Calculated properties

We ran r2SCAN on KVO₂(OH)₂ (potassium dihydrogen orthovanadate) [Fdd2] and found that its self-trapping energy E_ST for electrons is 1.39 eV, its depth of the electron polaron state below the conduction band minimum is 3.48 eV and its depth of the small electron polaron state localised on vanadium is 3.48 eV.
We ran r2SCAN on RbNbB₂O₆ [P1̄] and found that its self-trapping energy E_ST for electrons is 0.40 eV, its depth of the electron polaron state below the conduction band minimum is 1.08 eV and its depth of the small electron polaron state localised on niobium is 1.08 eV.
We ran r2SCAN on Cs₂BaW₂O₈ [C2/c] and found that its self-trapping energy E_ST for electrons is 1.22 eV, its depth of the electron polaron state below the conduction band minimum is 2.77 eV and its depth of the small electron polaron state localised on tungsten is 2.77 eV.
We ran r2SCAN on palmierite-type strontium orthovanadate and found that its self-trapping energy E_ST for electrons is 0.85 eV, its depth of the electron polaron state below the conduction band minimum is 2.03 eV and its depth of the small electron polaron state localised on vanadium is 2.03 eV.